Computed values

| Compound | Symmetry | Case | Method | Remark | Result |
|---|---|---|---|---|---|
| AgScS2 | I-42d | - | HSE | - | onset of the high-absorption region (α ≥ 10/μm) 3.683 eV; reflectivity at 589 nm 16.95 %; RI at 589 nm 2.400; 589 nm extinction coefficient 0.000; RI at 193 nm 1.739; 193 nm extinction coefficient 1.384 |
| Sr2AlNbO6 | Fm-3m | +0.75% biaxial strain in the (111) plane | HISS | - | mean atomic volume 11.7 Å³ per atom |
| intermetallic Pd₅Cu₄ | I4/mmm | - | r²SCAN | - | plasma frequency ωp 5.7 eV; RMS Fermi speed 0.52 ×10⁶ m/s; logarithmic moment ωln of the Eliashberg function 13 meV; λ-weighted rms phonon frequency √⟨ω²⟩ 16 meV; electron-phonon coupling constant λ times mean square phonon energy 37 meV²; phonon energy at which the cumulative electron-phonon coupling λ(ω) reaches half its total 14 meV |
| a-Zr₂₃.₅Ta₆.₈Lu₂.₃O₆₇.₄ | - | - | r²SCAN+rVV10 | a learned potential made the glass; this method failed its lab check; its conductivities tend to be low | kAF (T = 100 K) 0.440 W/m-K; kAF (T = 150 K) 0.622 W/m-K; kAF (T = 200 K) 0.755 W/m-K; kAF (T = 250 K) 0.849 W/m-K; kAF (T = 400 K) 0.999 W/m-K; kAF (T = 500 K) 1.05 W/m-K |